Simulation summary

Q: What does PBEsol give for PdTe in Fm-3m?
A: The unit-cell volume is 167.0 Å³ and the number of atoms in the cell is 8.

Q: What does r2SCAN give for IrCuBe4 in F-43m?
A: The unit-cell volume (24 atoms) is 221.5 Å³.

Task: estimate the r2SCAN+U result for Mn3In3TiSbO12 in R3.
Answer: unit-cell volume (hexagonal axes, 60 atoms) 738.0 Å³ and volume per atom 12.30 Å³

Task: estimate the PET-OMat-S (machine-learned potential) result for Au4In in I4/m.
Answer: unit-cell volume (10 atoms) 187.2 Å³

Q: What does PBE give for Mo?
A: The unit-cell volume is 31.56 Å³ and the number of atoms in the cell is 2.

Task: estimate the PET-OMAD-S (machine-learned potential) result for SrCa7N4H4 in R3m.
Answer: unit-cell volume (hexagonal axes) 764.9 Å³ and number of formula units Z 3

Task: estimate the PBEsol result for HfTaC2 in P4/mmm.
Answer: unit-cell volume (Z = 1) 46.07 Å³

Task: estimate the HSE06 result for Mo5Si in Cmmm.
Answer: unit-cell volume (Z = 2) 177.8 Å³

Task: estimate the Stillinger-Weber (force field) result for Cd2Zn8Se7STe2 in C2.
Answer: unit-cell volume 980.7 Å³ and number of formula units Z 2

Q: What does HSE06 give for BaLaSbSe in P4/mmm?
A: The unit-cell volume (Z = 1) is 143.1 Å³ and the volume per atom is 35.78 Å³.

Task: estimate the r2SCAN+rVV10 result for BiInWSe5 in P-1.
Answer: unit-cell volume (64 atoms) 1633 Å³

Q: What does r2SCAN give for spinel CdAl2O4?
A: The unit-cell volume is 587.6 Å³, the number of atoms in the cell is 56 and the volume per atom is 10.49 Å³.

Q: What does HSE06 give for Ca3MgSi6 in Pm?
A: The unit-cell volume is 244.6 Å³ and the number of atoms in the cell is 10.

Q: What does r2SCAN give for HgSn7 in P6/mmm?
A: The unit-cell volume is 216.2 Å³ and the number of formula units Z is 1.

Q: What does optB86b-vdW give for TiMn2 in P6_3/mmc?
A: The unit-cell volume is 148.1 Å³ and the number of formula units Z is 4.

Task: estimate the HSE06 result for V6AlSn in Pm-3.
Answer: unit-cell volume (8 atoms) 112.8 Å³ and volume per atom 14.10 Å³

Q: What does vdW-DF-cx give for Ge5P12Se5 in Pm?
A: The unit-cell volume is 895.4 Å³ and the number of atoms in the cell is 44.

Q: What does PBE+U give for CaFeSi2O6 hedenbergite?
A: The unit-cell volume (Z = 4) is 470.0 Å³.

Task: estimate the PBE result for KLiTaNbO6 in R3.
Answer: unit-cell volume (hexagonal axes) 383.1 Å³, number of atoms in the cell 30 and volume per atom 12.77 Å³

Task: estimate the r2SCAN+rVV10 result for K2CdTe2 in Immm.
Answer: unit-cell volume (10 atoms) 357.1 Å³

Task: estimate the r2SCAN+rVV10 result for Bi2O2Se in I4/mmm.
Answer: unit-cell volume 183.4 Å³ and number of formula units Z 2

Task: estimate the r2SCAN result for Sr2CdNBi in P4/mmm.
Answer: unit-cell volume 128.0 Å³ and number of formula units Z 1

Q: What does r2SCAN+rVV10 give for B2 YSb?
A: The unit-cell volume (2 atoms) is 54.24 Å³.

Q: What does PET-OMat-S (machine-learned potential) give for Ba4Pd4LiAg3Zn4 in R3m?
A: The unit-cell volume (hexagonal axes) is 1224 Å³ and the number of formula units Z is 3.